First-principles data

monoclinic CrFe₃Si₄ (P2₁)
functional: r2SCAN
unit-cell volume (Z = 2): 180.2 Å³

trigonal Pb₆S₃Se₂Te (P3m1)
functional: LDA
volume of the conventional unit cell: 393.2 Å³
number of formula units Z: 1
volume per atom: 32.77 Å³

orthorhombic ordered Sn₀.₅Ge₀.₂₅Si₀.₂₅ (Pmm2)
functional: PET-OMat-S (machine-learned potential)
conventional cell volume: 115.4 Å³
number of atoms in the cell: 4

Al2B2P3N (P-6m2)
functional: rVV10
volume of the conventional unit cell (Z = 1): 151.3 Å³
volume per atom: 18.91 Å³

vacancy-ordered double perovskite Cs₂SnI₆
functional: PET-MAD-S 1.6 (machine-learned potential)
unit cell volume: 1617 Å³
number of atoms in the cell: 36
volume per atom: 44.93 Å³

orthorhombic RbK₂Hg₃ (Cmcm)
functional: r2SCAN+rVV10
unit cell volume (24 atoms): 929.0 Å³

monoclinic Ca₃VO₄ (P2/c)
functional: HISS
unit cell volume (16 atoms): 202.2 Å³

Pt5NiAu4 (P4/mmm)
functional: EAM (force field)
remark: doubtful: it relaxed to a cell whose proportions differ from the given one's by over 8%
conventional cell volume: 152.7 Å³
number of atoms in the cell: 10
volume per atom: 15.27 Å³

tetragonal Fe₁₄CoNi (I4/mmm)
functional: vdW-DF2
unit cell volume (32 atoms): 393.2 Å³

Na4HI3 (Pm-3m)
functional: PBE
unit cell volume: 256.0 Å³
number of atoms in the cell: 8
volume per atom: 31.99 Å³

alpha-ZrCr₂
functional: LAK
unit cell volume: 436.3 Å³
number of formula units Z: 8
volume per atom: 18.18 Å³

monoclinic MnCu₆Zn₂ (C2/m)
functional: r2SCAN
cell volume (18 atoms): 220.3 Å³

half-Heusler ScRhTe
functional: r2SCAN+rVV10
volume of the unit cell (Z = 4): 244.7 Å³

rhombohedral NiTiO₃ (R32)
functional: rigid-ion Morse (force field)
remark: not the ground state
unit cell volume (hexagonal axes): 613.4 Å³
number of atoms in the cell: 60
volume per atom: 10.22 Å³

hexagonal BaTa₂MoO₆ (P6̄2m)
functional: r2SCAN
volume of the conventional unit cell (Z = 1): 145.7 Å³

Cd3Ir2Ag (P4/mmm)
functional: LDA
unit cell volume: 97.81 Å³
number of atoms in the cell: 6
volume per atom: 16.30 Å³

tetragonal Sn₂HfNbO₆ (P4/mmm)
functional: PBEsol
conventional cell volume (Z = 1): 133.9 Å³

tetragonal SrY₄Rh₅ (P4/mmm)
functional: MACE-MPA-0 (machine-learned potential)
conventional cell volume: 210.1 Å³
number of atoms in the cell: 10

theta-Al2Cu (I4/mcm)
functional: EAM (force field)
cell volume V (Z = 4): 176.6 Å³

Ag2SnTe2S (Cc)
functional: r2SCAN
cell volume: 719.8 Å³
number of atoms in the cell: 24

monoclinic ZrWGe₂Si₂ (C2/m)
functional: PBEsol
unit cell volume: 187.2 Å³
number of atoms in the cell: 12
volume per atom: 15.60 Å³

CuZnS2 (P-4m2)
functional: PET-OMat-S (machine-learned potential)
unit cell volume: 75.67 Å³
number of formula units Z: 1

monoclinic Bi₄O₄SeTe (C2/m)
functional: PBE
cell volume: 400.0 Å³
number of atoms in the cell: 20

hexagonal CoNi₃ (P6̄m2)
functional: N12
unit cell volume (4 atoms): 41.71 Å³